Computed values

tetragonal Au2GaAsSe4 (I-4) by r2SCAN meta-GGA -> volume 26.0 Å³ per atom
KCrGeS3 (P21/m) by r2SCAN meta-GGA -> volume 22.8 Å³ per atom